Calculated properties

Crystal	Symmetry	System	Theory	Volume [Å³ per atom]
InGa6N7	R3	-	DFT-r2SCAN	11.9
Li2Np2VS6	C2/m	-	DFT-r2SCAN	21.3
InGa3SbAs3	Pm	-	GFN1-xTB (tight binding)	25.4
HfMoS3Te	P3m1	pressure: 0.5 GPa	r²SCAN+D3(BJ)	21.0
Ca3PdAg2	P4/mmm	-	DFT-r2SCAN	23.8
Au2Sc2SeS3	Cm	-	DFT-r2SCAN	25.1
YScAlN3	P3m1	-	N12	11.1
Sr4PdBi8	Pmm2	-	r²SCAN+rVV10	31.9
Sc2Sn	P6_3/mmc	-	HISS	22.4
SrCa2Ge4	Immm	-	DFT-r2SCAN	24.9
Ti4VSe8	C2/m	-	DFT-r2SCAN	21.0
Mg4LaIr2	P42/mnm	-	DFT-PBEsol	20.1